Bi2S3 (R-3c), holes by HSE06 + spin-orbit coupling -> Seebeck coefficient at 300 K (doping 1e+18 per cm³) 414 μV/K, Seebeck coefficient at 300 K (doping 1e+19 per cm³) 222 μV/K, Seebeck coefficient at 300 K (doping 1e+20 per cm³) 67 μV/K